Computed values

| Compound | Symmetry | Method | Softest optical mode frequency at q = 0 (negative if unstable) [1/cm] |
|---|---|---|---|
| Nb2Se5 | C2/m | GGA-PBEsol | -54.12 |
| PbHg2ZnSe4 | Pm | HSE | 16.65 |